Simulation summary

Cr-Ni-Al compound Cr$_2$Ni$_9$Al (#123) by r²SCAN => hull distance 16 meV/atom, cohesive energy per atom 4.50 eV per atom, D(E$_F$) 0.98 per eV per atom, unrenormalised electronic heat capacity coefficient 27.7 mJ/(mol K²), ρ$_{calc}$ 8.32 g/cm³
a-In$_{0.74}$Mg$_{0.26}$O$_{1.37}$ by r2SCAN+rVV10 (remark: a learned potential made the glass) => vibrational entropy (300 K) 2.54 k_B per atom, ZPE 62.0 meV/atom